Computed values

According to r2SCAN+rVV10, a ThSe(100) [Fm-3m]/Na$_{3}$OCl(100) [Pm-3m] junction (remark: this method failed a lab check: work of separation) has an interfacial work of separation of 1.40 J m-2.

According to r2SCAN and r2SCAN+rVV10, CaGeTe$_{2}$ (space group Pm, no. 6) has a high-frequency dielectric constant of 12.6, an ionic dielectric constant of 12.8, a refractive index n of 3.56, a refractive index anisotropy (Δn) of 0.808, a sub-bandgap reflectance of 0.315 and an α$_{e}$ of 23.2 Å³ per formula unit.

According to HSE06, KSr$_{2}$AcTe$_{4}$ (space group P2/m, no. 10) has a calculated E$_{g}$ (direct) of 1.83 eV, a calculated electronic band gap E$_{g}$ with SOC included of 1.56 eV and a calculated min. direct gap (incl. SOC) of 1.56 eV.

According to r2SCAN with HSE06 band edges, Eu at the La position (Eu$_{\mathrm{La}}$) in double perovskite La$_{2}$ZnPtO$_{6}$ has a (0/−1) charge transition level above the VBM of 2.24 eV and a (0/−1) charge transition level below the CBM of 1.10 eV.

According to LDA, YAu3Ga2 (space group P-1) has an average DOS within approximately ±0.4 eV of the Fermi level of 0.352 states/eV per atom.

According to r2SCAN, MgGa$_{2}$SnN$_{4}$ (space group I-42m, no. 121) (calculated at 600 K) has a median mean free path of heat-carrying phonons of 120 nm, a median phonon group velocity (heat-carrying modes) of 3.9 km/s and a τ$_{median}$ of heat-conducting phonons of 26 ps.

At the r2SCAN level, Li3SrCrN3 (space group R-3) shows a magnitude of the Sr quadrupole coupling constant of 43.1 MHz, a highest ν$_{NQR}$(Sr) of 7.18 MHz, a main component V$_{zz}$ of the EFG tensor at Cr of 2.50 ×10²¹ V/m², an asymmetry parameter η of the Cr EFG tensor of 0.00, a magnitude of the Cr quadrupole coupling constant of 9.07 MHz and a highest ν$_{NQR}$(Cr) of 4.54 MHz.

At the r2SCAN level, Fe$_{2}$IrPd (space group P4/mmm, no. 123) shows a bulk modulus K of 206 GPa.

According to r2SCAN+U and HSE06, Pb$_{2}$MnTeO$_{6}$ (space group Fm-3m, no. 225) (remark: has imaginary modes) has a high-frequency dielectric constant of 5.34, a refractive index n of 2.31, a refractive index anisotropy (Δn) of 0.000, a sub-bandgap reflectance of 0.157, an α$_{e}$ of 18.8 Å³ per formula unit and a highest polar LO phonon frequency of 701 cm⁻¹.

According to r2SCAN, Sr2AuIn7 (space group P4mm) has a 400–700 nm absorption cross section per volume of a sphere in water in the small-particle limit of 12 μm²/μm³ and a 700–1350 nm absorption cross section per volume of a sphere in water in the small-particle limit of 4.5 μm²/μm³.

According to r2SCAN+rVV10 with HSE06 band edges, LaOCl on MoTe2 has a CBM of LaOCl relative to MoTe$_{2}$ of 1.52 eV.

According to r2SCAN+U and HSE06, CuFeV$_{4}$O$_{12}$ (space group C2, no. 5) has an ε(0) of 12.

At the HSE06+SOC level, mobile holes (h⁺) in Zn$_{4}$InAs$_{3}$ (space group R-3m, no. 166) shows a thermopower at 600 K for a doping level of 1e+18 cm⁻³ of -13 μV/K, a thermopower at 600 K for a doping level of 1e+19 cm⁻³ of -12 μV/K and a thermopower at 600 K for a doping level of 1e+20 cm⁻³ of -11 μV/K.

At the r2SCAN level, CaYMgAl (space group F-43m, no. 216) shows an enthalpy of formation of -0.2 eV per atom.

At the PET-OMat-S (machine-learned potential) level, Nb$_{6}$PtGa (space group Pm-3, no. 200) shows an arithmetic mean of the Voigt and Reuss shear moduli of 60.09 GPa, a VRH Young's modulus of 160.8 GPa, an elastic stiffness c11 of 292.9 GPa, an elastic stiffness c12 of 101.4 GPa, an elastic stiffness c44 of 43.58 GPa and a polycrystalline Poisson's ratio ν (Hill average) of 0.338.

According to r2SCAN, LaCuIn2 (space group I4/mmm) has a reflectivity at 450 nm of 59 %, a reflectivity at 550 nm of 66 %, a reflectivity at 633 nm of 68 % and a reflectivity at 650 nm of 70 %.